Task: estimate the hybrid DFT (HSE06) result for the (11$\bar{2}$0) face of hexagonal AlC$_2$Hf$_4$Se (P$\bar{6}$m2) (5.0 Å film) (remark: doubtful: it includes the strain energy of another functional's geometry).
Answer: surface energy γ 2.34 J/m^2

Task: estimate the DFT (r2SCAN) result for the (100) surface of spinel MgSc2Se4 (Fd-3m) (remark: may be polar).
Answer: surface energy γ 0.71 J/m^2

Q: What does hybrid DFT (HSE06) give for the (110) surface of ScHfCoZn (P4mm) (6.7 Å film) (remark: doubtful: it includes the strain energy of another functional's geometry)?
A: The surface energy γ is 1.79 J/m^2.

Task: estimate the r2SCAN+U result for the (001) face of triclinic BaFe$_2$O$_{14}$P$_4$ (P$\bar{1}$) (terminated by a half-occupied layer of Ba, with O beneath).
Answer: surface energy γ 0.63 J/m^2

Q: What does DFT (r2SCAN) give for the (0001) face of rhombohedral CCuTa$_2$ (R$\bar{3}$m)?
A: The surface energy γ is 1.99 J/m^2.

Task: estimate the DFT (r2SCAN) result for the (110) face of stannite-type Cu$_2$FeGeSe$_4$ (remark: may be polar).
Answer: surface energy γ 0.50 J/m^2

Q: What does r2SCAN+rVV10 give for the (001) surface of Y2ZrN (Immm)?
A: The surface energy γ is 1.15 J/m^2.

Q: What does DFT (r2SCAN) give for the (101) surface of Mo8B3 (P4)?
A: The surface energy γ is 3.02 J/m^2.

Q: What does DFT (r2SCAN) give for the (010) surface of Y3Ta3OsIr4PtSb6 (Pmm2)?
A: The surface energy γ is 1.69 J/m^2.

Q: What does DFT (r2SCAN) give for the (210) face of cubic TcTi$_2$V (Fm$\bar{3}$m)?
A: The surface energy γ is 2.50 J/m^2.

Q: What does DFT (r2SCAN) give for the (10-12) surface of Dy2PbN (P63/mmc)?
A: The surface energy γ is 1.19 J/m^2.

Q: What does r2SCAN+D4 give for the (02$\bar{2}$1) face of rhombohedral germanium(II) selenide (R3m)?
A: The surface energy γ is 0.45 J/m^2.